First-principles data

NbVO4 (C2/m, #12), at 600 K | r2SCAN+U | lattice thermal conductivity (a) 5.5 W/(m K) | lattice thermal conductivity (b) 8.6 W/(m K) | lattice thermal conductivity (c) 5.2 W/(m K)
InGa2As3 (Cc), at 300 K | r2SCAN+rVV10 | lattice thermal conductivity (a) 18 W/(m K) | lattice thermal conductivity (b) 16 W/(m K) | lattice thermal conductivity (c) 17 W/(m K)
MnSn(PO4)2 (P2_1/m, #11), at 600 K | r2SCAN+U | lattice thermal conductivity 2.6 W/(m K) | isotopically pure lattice thermal conductivity 2.6 W/(m K) | lattice thermal conductivity in 100 nm grains 2.1 W/(m K) | lattice thermal diffusivity 0.91 mm²/s | isochoric heat capacity 2.91 MJ/(m³ K) | heat capacity weighted anharmonic linewidth percent of frequency 3.8
La3TaO7 (P-1, #2), at 300 K | DFT (r2SCAN) | lattice thermal conductivity 3.6 W/(m K) | isotopically pure lattice thermal conductivity 3.6 W/(m K) | lattice thermal conductivity in 100 nm grains 2.7 W/(m K) | lattice thermal diffusivity 1.6 mm²/s | isochoric heat capacity 2.23 MJ/(m³ K) | heat capacity weighted anharmonic linewidth percent of frequency 3.1
YAgCr2O8 (I-4m2, #119), at 300 K | DFT (r2SCAN) | lattice thermal conductivity (a) 2.0 W/(m K) | lattice thermal conductivity (b) 2.0 W/(m K) | lattice thermal conductivity (c) 2.2 W/(m K)
Tb2Te4O11 (C2/c, #15), at 300 K | DFT (r2SCAN) | lattice thermal conductivity (a) 3.1 W/(m K) | lattice thermal conductivity (b) 2.5 W/(m K) | lattice thermal conductivity (c) 2.3 W/(m K)
Ni2FePdO6 (R3, #146), at 300 K | r2SCAN+U (remark: metallic, and in good metals electrons carry most of the heat; the lattice part leaves out scattering by electrons, so may be too high) | lattice thermal conductivity (a) 15 W/(m K) | lattice thermal conductivity (b) 15 W/(m K) | lattice thermal conductivity (c) 15 W/(m K)
UMoO5 (Pcca), at 600 K | r2SCAN+U | lattice thermal conductivity (a) 3.6 W/(m K) | lattice thermal conductivity (b) 4.9 W/(m K) | lattice thermal conductivity (c) 2.7 W/(m K)
Zr2O(AsO4)2 (C2/m), at 600 K | DFT (r2SCAN) | lattice thermal conductivity (a) 1.5 W/(m K) | lattice thermal conductivity (b) 2.6 W/(m K) | lattice thermal conductivity (c) 1.8 W/(m K)
ZnAl2Te4 (I-4, #82), at 300 K | r2SCAN+rVV10 | lattice thermal conductivity (a) 6.1 W/(m K) | lattice thermal conductivity (b) 6.1 W/(m K) | lattice thermal conductivity (c) 6.5 W/(m K)
GaCrSbO6 (P4_2nm, #102), at 300 K | r2SCAN+U | lattice thermal conductivity (a) 16 W/(m K) | lattice thermal conductivity (b) 16 W/(m K) | lattice thermal conductivity (c) 16 W/(m K)
ordered ZnGe0.5Si0.5N2 (I-4, #82), at 300 K | DFT (r2SCAN) | lattice thermal conductivity 53 W/(m K) | isotopically pure lattice thermal conductivity 58 W/(m K) | lattice thermal conductivity in 100 nm grains 14 W/(m K) | lattice thermal diffusivity 21 mm²/s | isochoric heat capacity 2.57 MJ/(m³ K) | heat capacity weighted anharmonic linewidth percent of frequency 0.57